Computed values

## Zr2Co3Ni (R-3m)
r2SCAN results
conventional cell volume (hexagonal axes, 18 atoms): 252.2 Å³

## ScAuSnS4 (Imma)
MACE-MPA-0+D3(BJ) (machine-learned potential) results
conventional cell volume: 602.7 Å³
number of formula units Z: 4
volume per atom: 21.53 Å³

## Nb3Ta2N5 (P-6m2)
PBEsol results
conventional cell volume: 106.5 Å³
number of formula units Z: 1
volume per atom: 10.65 Å³

## AlMg2LiTe4 (I-42m)
r2SCAN results
conventional cell volume: 513.0 Å³
number of formula units Z: 2

## ilmenite-type MnNiO3 (R-3)
PBE results
remark: not the ground state
conventional cell volume (hexagonal axes): 291.0 Å³
number of formula units Z: 6

## Ga3BaSbO5 (P-1)
r2SCAN results
conventional cell volume (Z = 8): 1262 Å³
volume per atom: 15.78 Å³

## AlCu2Ni3 (C2/m)
r2SCAN results
conventional cell volume (12 atoms): 133.2 Å³
volume per atom: 11.10 Å³

## CrInTl2Br6 (P21/c)
r2SCAN+U+rVV10 results
conventional cell volume (20 atoms): 620.6 Å³

## Ga2InAs3 (P63mc)
PBE results
conventional cell volume: 308.6 Å³
number of atoms in the cell: 12

## Zr2InTe4 (P2/m)
PBEsol results
conventional cell volume: 222.3 Å³
number of formula units Z: 1
volume per atom: 31.75 Å³

## Ti3PbCa4O12 (P-1)
r2SCAN results
conventional cell volume: 235.0 Å³
number of atoms in the cell: 20

## InHgNaBr6 (P312)
PBEsol results
conventional cell volume (9 atoms): 274.9 Å³

## NiPd5 (P4/mmm)
PET-OMat-S (machine-learned potential) results
conventional cell volume: 87.63 Å³
number of formula units Z: 1

## CoLaBN (P4/nmm)
BLYP results
conventional cell volume: 108.3 Å³
number of formula units Z: 2

## TlNb5 (Cmmm)
PBEsol results
conventional cell volume: 217.5 Å³
number of atoms in the cell: 12

## alpha-Sn (Fd-3m)
r2SCAN results
conventional cell volume (8 atoms): 283.4 Å³
volume per atom: 35.42 Å³

## Mo3W10TiS (P4/nmm)
r2SCAN results
conventional cell volume (Z = 2): 479.1 Å³

## Co2IrTi3 (P-3m1)
MACE-MPA-0 (machine-learned potential) results
conventional cell volume (Z = 2): 167.9 Å³
volume per atom: 13.99 Å³

## CoUP2 (I4/mmm)
LDA results
remark: doubtful
conventional cell volume: 234.2 Å³
number of formula units Z: 4
volume per atom: 14.64 Å³

## HfMgAs (Fmmm)
PBEsol results
conventional cell volume (24 atoms): 472.5 Å³

## AgLiCl2 (P4/mmm)
PET-OMAD-S (machine-learned potential) results
conventional cell volume: 76.21 Å³
number of formula units Z: 1

## Zn5La (P6/mmm)
r2SCAN results
conventional cell volume (Z = 1): 106.9 Å³

## Ga2InAg3O6 (C2/m)
r2SCAN results
conventional cell volume (24 atoms): 307.7 Å³

## NiCo3 (P63/mmc)
r2SCAN results
conventional cell volume: 84.80 Å³
number of atoms in the cell: 8
volume per atom: 10.60 Å³